First-principles data

We ran DFT-r2SCAN on the Y-Rh-Ga compound YRh2Ga in P4/mmm and found that its volume per atom is 16.4 Å³ per atom.

We ran DFT-HSE06 on calcium iron oxide (Ca2FeO3) in Immm (lattice fixed to that of Sr2FeO3) (remark: doubtful; without LO-TO splitting) and found that its highest optical phonon frequency at Γ is 558 cm-1.

We ran DFT-HSE06 on C12H16Cl4CuN2 in C2/c and found that its max abs(m) in Cu atomic spheres is 0.67 μB.

When strontium hafnate in P4mm is calculated with DFT-PBEsol, the total-energy difference E − E_Pm-3m is -0.21 meV/atom.

We ran r2SCAN+rVV10 on TlSrTeBr in R3m and found that its electron effective mass m_n* (density of states) is 0.31 mₑ, its effective density of states in the conduction band at 300 K is 4.3e+18 per cm³, its CB1–CB2 separation is 1.42 eV, its effective mass of holes is 0.74 mₑ, its m_h* (DOS) is 0.89 mₑ and its effective density of states in the valence band at 300 K is 2.1e+19 per cm³.

When SrBiO2Br in Cmcm is calculated with DFT-r2SCAN, the elastic tensor component C44 is 19.6 GPa, the elastic tensor component C55 is 22.3 GPa and the elastic tensor component C66 is 11.0 GPa.

When CsOH in P21/m is calculated with r2SCAN+rVV10, the energy above hull (E_hull) is 24 meV/atom, the E_coh is 3.43 eV/atom and the mass density is 4.35 g/cc.

We ran r2SCAN+rVV10 on C22H16Cl2CuN8O8 in P-1 and found that its Cl quadrupolar coupling magnitude is 1.78 MHz and its highest-frequency Cl NQR line is 0.935 MHz.

We ran DFT-HSE06 on Cd2GeTe4 in I-4 and found that its volume per atom is 33.8 Å³ per atom.

When Cs3InS3 in C2/m is calculated with r2SCAN+rVV10, the hole effective mass at 12° from [101] is 4.9 mₑ, the hole effective mass at 19° from [10−1] is 7.9 mₑ and the m_h* (∥ b) is 21 mₑ.

We ran DFT-r2SCAN on Cs2TiBr4Cl2 in I4/mmm (remark: doubtful) and found that its conduction-band effective mass is 2.24 mₑ.

We ran r2SCAN+U on cadmium indium molybdenum oxide (CdInMoO4) in Imma and found that its maximum local magnetic moment is 1.80 μB, its magnetization is 0.00 T and its ferromagnetic stabilization energy relative to the lowest competing magnetic order is -45 meV per magnetic atom.